DFT results

formula & space group & case & functional & result \\
\hline
ordered Ga₀.₅Al₀.₅P & R3m, #160 & n-type carriers & HSE06 + SOC & highest power factor over relaxation time (300 K) 12 ×10¹⁰ W/(m K² s); highest power factor over relaxation time (600 K) 36 ×10¹⁰ W/(m K² s); highest power factor over relaxation time (900 K) 78 ×10¹⁰ W/(m K² s) \\
GeMgO₆Te & P312, #149 & temperature: 300 & Boltzmann equation in r²SCAN & mean lattice thermal conductivity in r2SCAN at 300 K 13.2 W/(m K); lattice thermal conductivity in its worst direction at 300 K by the Boltzmann equation in r2SCAN 7.06 W/(m K); ratio of the best direction's lattice thermal conductivity to the worst's at 300 K by the Boltzmann equation in r2SCAN 2.30; mean width of the phonons, as a share of their frequency, at 300 K by the Boltzmann equation in r2SCAN 1.18 %; share of the lattice thermal conductivity that is tunnelling between modes at 300 K by the Boltzmann equation in r2SCAN 1.87 % \\
RbNa2PSe4 & P-421c & - & r²SCAN+rVV10 shifted to the HSE06 gap & refractive index at 589 nm (across c) 2.27; refractive index at 589 nm (along c) 2.22 \\
CaLaPt & P4/mmm, #123 & - & r2SCAN & interband ε2 (3 eV) 5.5; interband ε2 (5 eV) 5.8 \\
MgNb₂O₄ & Pnnm, #58 & - & HSE06 & calculated least direct gap 2.24 eV \\
C₁₈H₁₄Cl₄N₂O₆ & P1̄, #2 & - & r²SCAN+rVV10 & energy above hull 252 meV/atom; cohesive energy 4.97 eV/atom; density 1.74 g/cm³ \\
aluminium antimonate (AlSbO₄) & Cmmm, #65 & at 300 K & r2SCAN & lattice thermal conductivity (a) 48 W/(m K); lattice thermal conductivity (b) 28 W/(m K); lattice thermal conductivity (c) 58 W/(m K) \\
HfPtRhZn & I4̄m2, #119 & neutral Pt antisite on the Zn site (Pt_Zn), 32-atom cell, from the pure elements & PET-MAD-S 1.6 (machine-learned potential) & formation energy -0.29 eV \\
O₆Pt₂Zn & P3̄1m, #162 & - & r2SCAN & wavelength (dip in reflectance) 630 nm; reflectance (dip in reflectance) 16 % \\
BiInTe₂ & R3m, #160 & hole carriers & HSE06 + SOC & Seebeck coefficient at 600 K (doping 1e+18 per cm³) 18 μV/K; Seebeck coefficient at 600 K (doping 1e+19 per cm³) 34 μV/K; Seebeck coefficient at 600 K (doping 1e+20 per cm³) 110 μV/K; Seebeck coefficient at 600 K (doping 1e+21 per cm³) 61 μV/K \\
In₄MgPd₂ & R3̄m, #166 & - & r2SCAN & permittivity at 633 nm (ε1) -15; permittivity at 633 nm (ε2) 9.1 \\
BaCuP & P6₃/mmc, #194 & - & optB88-vdW & lowest optical phonon at the zone centre (negative if imaginary) 73.75 cm⁻¹ \\